First-principles data

We ran r²SCAN on silver iodide in Fm-3m and found that its density ρ is 6.78 g/cm³, its energy relative to competing phases is 40 meV per atom and its cohesive energy of the solid is 2.33 eV atom⁻¹. In experiments on AgI (phase not stated), the cohesive energy is 453.23 kJ/mol, or 2.3487 eV per atom (enthalpy of atomisation at 298.15 K). In experiments on AgI (α (hexagonal), P63mc), the density is 5.683 g/cm³ (303 K).
When AcMgSi in P4/nmm is calculated with r²SCAN, the density ρ is 5.85 g/cm³, the cohesive energy of the solid is 3.81 eV atom⁻¹ and the electronic density of states at the Fermi level N(EF) is 0.283 per eV per atom.
When ordered Zn0.5Hg0.5Te in P-4m2 is calculated with GGA-PBEsol, the density ρ is 6.939 g/cm³, the avg. NN distance rNN is 2.688 Å, the mean separation ⟨d⟩ between zinc and its 4 closest neighbors is 2.649 Å and the mean separation ⟨d⟩ between mercury and its 4 closest neighbors is 2.808 Å.
When Nd2Mg3Te5 in P-3m1 is calculated with r2SCAN+rVV10, the density ρ is 5.82 g/cm³ and the electronic density of states at the Fermi level N(EF) is 0.162 per eV per atom.
We ran r2SCAN+rVV10 on triclinic copper tungstate in P-1 and found that its density ρ is 7.90 g/cm³, its energy relative to competing phases is -10 meV per atom and its cohesive energy of the solid is 5.82 eV atom⁻¹. Measurements on CuWO4 (P-1) find a density of 7.79 g/cm³ (distorted wolframite, single crystal, X-ray density, X-ray diffraction).
When KBiO2 in I4/mcm is calculated with r2SCAN+rVV10, the density ρ is 6.70 g/cm³, the energy relative to competing phases is 388 meV per atom and the cohesive energy of the solid is 3.45 eV atom⁻¹.
We ran r²SCAN on Hg2AuGaO4 in P2/m and found that its density ρ is 10.20 g/cm³, its energy relative to competing phases is 103 meV per atom and its cohesive energy of the solid is 3.10 eV atom⁻¹.
We ran r²SCAN on Cs2BaF4 in Pbam and found that its density ρ is 4.42 g/cm³ and its cohesive energy of the solid is 4.37 eV atom⁻¹.